alpha-AgGaO₂ (R3̄m, #166) | DFT (PBEsol) | cell volume (hexagonal axes, 12 atoms) 143.2 Å³ | volume per atom 11.93 Å³
tetragonal SSe₂TeZn₄ (I4̄2m, #121) | r2SCAN meta-GGA | cell volume 371.6 Å³ | number of formula units Z 2 | volume per atom 23.22 Å³
orthorhombic F₂Ge (P2₁2₁2₁, #19) | PET-MAD-S 1.6 (machine-learned potential) | unit cell volume (12 atoms) 200.8 Å³
trigonal Ge₂PbS₃ (P3̄m1, #164) | B3LYP | unit cell volume (6 atoms) 140.5 Å³
monoclinic Bi₂O₄Sr (C2/m, #12) | r²SCAN+rVV10 | conventional cell volume (28 atoms) 497.6 Å³
rhombohedral Hf₇Ni₆ (R3̄m, #166) | SevenNet-l3i5 (machine-learned potential) | unit cell volume (hexagonal axes, Z = 3) 641.7 Å³ | volume per atom 16.45 Å³
cubic At₆Cs₂Po (Fm3̄m, #225) | r2SCAN meta-GGA | conventional cell volume 1849 Å³ | number of formula units Z 4
tetragonal Cl₆Cs₂LaLi (I4/mmm, #139) | CHGNet 0.3.0 (machine-learned potential) | conventional cell volume 641.0 Å³ | number of formula units Z 2
rock-salt FRb (Fm3̄m, #225) | DFT-LDA | unit cell volume 163.3 Å³ | number of atoms in the cell 8
ZnSiN2 (R3m) | SevenNet-0+D3(BJ) (machine-learned potential) | unit-cell volume (hexagonal axes) 126.8 Å³ | number of atoms in the cell 12 | volume per atom 10.56 Å³
tetragonal AlFeRuV (P4/nmm, #129) | r2SCAN meta-GGA | cell volume V (Z = 2) 98.72 Å³
rhombohedral Co₂IrRh (R3̄m, #166) | SevenNet-0 (machine-learned potential) | conventional cell volume (hexagonal axes) 151.2 Å³ | number of atoms in the cell 12
trigonal InSe₃Si (P3̄1m, #162) | r2SCAN meta-GGA | conventional cell volume 262.1 Å³ | number of formula units Z 2
orthorhombic AlSi₃ (Imma, #74) | r2SCAN meta-GGA | unit cell volume (Z = 40) 3066 Å³
tetragonal MgN₂Ti (P4/nmm, #129) | r2SCAN meta-GGA | unit cell volume (Z = 2) 95.52 Å³
orthorhombic AgCuZn (Imma, #74) | DFT (PBEsol) | cell volume V (12 atoms) 182.9 Å³
orthorhombic La₄Pt₃Si₂Te₂ (Imm2, #44) | DFT (PBE) | unit cell volume 560.6 Å³ | number of atoms in the cell 22
α-GaLiO₂ | DFT (PBE) | unit-cell volume (hexagonal axes, Z = 3) 109.9 Å³
tetragonal FeGa₂NiSm (I4̄m2, #119) | MACE-MPA-0 (machine-learned potential) (remark: not the ground state) | conventional cell volume 173.5 Å³ | number of formula units Z 2 | volume per atom 17.35 Å³
trigonal CoIr₂Si₆ (P3̄m1, #164) | DFT (PBEsol) | volume of the conventional unit cell 128.9 Å³ | number of formula units Z 1 | volume per atom 14.33 Å³
rhombohedral Fe₄HfN₅ (R3m, #160) | r2SCAN meta-GGA | cell volume V (hexagonal axes) 340.2 Å³ | number of atoms in the cell 30
orthorhombic N₄Sc₂W (Fddd, #70) | MS-B86bl | unit cell volume 742.5 Å³ | number of formula units Z 8
orthorhombic HfO₈Ti₂Zr (Pmmm, #47) | DFT (PBE) | conventional cell volume 142.4 Å³ | number of formula units Z 1 | volume per atom 11.86 Å³
tetragonal BaGa₃Si (I4mm, #107) | TM | cell volume 210.0 Å³ | number of formula units Z 2